Simulation summary

| Crystal | Space group | Method | Cell volume V [Å³] | Number of atoms in the cell |
|---|---|---|---|---|
| baddeleyite-type TiO2 | P21/c | PBEsol | 114.7 | 12 |